tinaksite (K2NaCa2TiSi7O19(OH)) was studied in r2SCAN meta-GGA, where its second-order elastic constant C24 equals -11.3 GPa, its second-order elastic constant C25 equals 1.4 GPa, its second-order elastic constant C26 equals -2.4 GPa, its second-order elastic constant C34 equals -13.3 GPa, its second-order elastic constant C35 equals 7.4 GPa and its second-order elastic constant C36 equals 1.3 GPa.
Within r2SCAN meta-GGA, Ti3NbRh2 in P4/mmm is found to have a second-order elastic constant C11 of 223 GPa, a second-order elastic constant C12 of 206 GPa, a second-order elastic constant C13 of 125 GPa, a second-order elastic constant C33 of 259 GPa, a second-order elastic constant C44 of 66.6 GPa and a second-order elastic constant C66 of 64.8 GPa.
Ca4Pd2AgAu in R-3m was studied in r2SCAN meta-GGA, where its second-order elastic constant C11 equals 82.1 GPa, its second-order elastic constant C12 equals 38.5 GPa, its second-order elastic constant C13 equals 36.7 GPa, its second-order elastic constant C33 equals 85.4 GPa, its second-order elastic constant C44 equals 21.4 GPa and its second-order elastic constant C14 equals -1.4 GPa.
Within r2SCAN meta-GGA, Sc3Ni4Zn2 in C2/m is found to have a second-order elastic constant C11 of 137 GPa, a second-order elastic constant C12 of 84.4 GPa, a second-order elastic constant C13 of 80.4 GPa, a second-order elastic constant C22 of 199 GPa, a second-order elastic constant C23 of 98.3 GPa and a second-order elastic constant C33 of 168 GPa.